{"compound": "Ag2CdGeTe3Se", "space_group": "Cm", "method": "r2SCAN+rVV10 shifted to the HSE06 gap", "refractive index at 12° from [001] at a wavelength of 589 nm": 2.85, "nb(589 nm)": 2.88, "principal refractive index at 589 nm (47° from a)": 3.11}